Simulation summary

Calculations on the (0 1 1) facet of CaCTeO₅ in No. 61 (top layer Ca, then CaTeO) with r2SCAN yield a calculated surface gap of 4.09 eV.
With r2SCAN, we obtain for the (0 1 1̄) facet of Tb₂Si₂O₇ in No. 2 (top layer 3 O, then O) (remark: 4f levels left out) a calculated surface gap of 4.98 eV.